| Formula | Symmetry | Case | Method | Remark | ε$_{zz}$ (z normal to the (001) plane) [%] |
|---|---|---|---|---|---|
| alpha-BeSO$_4$ | - | biaxially strained by +2% in the (001) plane | DFT-PBEsol | - | -1.092 |
| Ga$_2$AlNAs$_2$ | I-4m2, tetragonal | biaxially strained by -1% in the (001) plane | DFT-PBEsol | - | 0.998 |
| GaAs | - | biaxially strained by +3% in the (001) plane | DFT-PBEsol | doubtful | -2.675 |
| rutile IrO$_2$ | - | biaxially strained by +1.2% in the (001) plane | DFT-PBEsol | - | -0.785 |
| rutile SnO2 | P42/mnm | -1% biaxial strain in the (001) plane | DFT-PBEsol | - | 0.737 |
| Hf$_2$Ge | I4/mcm, tetragonal | biaxially strained by -2.4% in the (001) plane | DFT-PBEsol | - | 1.539 |
| ordered Cd$_{0.5}$Zn$_{0.5}$S | P-4m2, tetragonal | biaxially strained by +2.4% in the (001) plane | DFT-PBEsol | - | -3.256 |